DFT results

Ag3TeS (P-1, No. 2)
functional: r2SCAN meta-GGA
average partial charge on silver by Bader partitioning: 0.29 e
average partial charge on tellurium by Bader partitioning: -0.13 e
average partial charge on sulfur by Bader partitioning: -0.72 e

MnAl3 (Pmmn, No. 59)
functional: r2SCAN meta-GGA
average partial charge on manganese by Bader partitioning: -0.80 e
average partial charge on aluminum by Bader partitioning: 0.27 e

BaPd4BiP2 (P4/mmm, No. 123)
functional: r2SCAN meta-GGA
average partial charge on barium by Bader partitioning: 1.39 e
average partial charge on palladium by Bader partitioning: -0.25 e
average partial charge on bismuth by Bader partitioning: 0.51 e
average partial charge on phosphorus by Bader partitioning: -0.45 e

Ca2PtSn2 (C2/m, No. 12)
functional: r2SCAN meta-GGA
average partial charge on calcium by Bader partitioning: 1.39 e
average partial charge on platinum by Bader partitioning: -1.59 e
average partial charge on tin by Bader partitioning: -0.59 e

Sc3O3Se (R-3, No. 148)
functional: r2SCAN meta-GGA
average partial charge on scandium by Bader partitioning: 1.86 e
average partial charge on oxygen by Bader partitioning: -1.40 e
average partial charge on selenium by Bader partitioning: -1.36 e

Ba2ZrTcO6 (Fm-3m, No. 225)
functional: r2SCAN meta-GGA
average partial charge on barium by Bader partitioning: 1.58 e
average partial charge on zirconium by Bader partitioning: 2.60 e
average partial charge on technetium by Bader partitioning: 2.12 e
average partial charge on oxygen by Bader partitioning: -1.31 e

MgNiPtIn (F-43m)
functional: r2SCAN meta-GGA
average partial charge on magnesium by Bader partitioning: 1.62 e
average partial charge on nickel by Bader partitioning: -0.43 e
average partial charge on platinum by Bader partitioning: -1.69 e
average partial charge on indium by Bader partitioning: 0.51 e

CrNi6Zn3 (P21/m, No. 11)
functional: r2SCAN meta-GGA
average partial charge on chromium by Bader partitioning: 0.75 e
average partial charge on nickel by Bader partitioning: -0.24 e
average partial charge on zinc by Bader partitioning: 0.23 e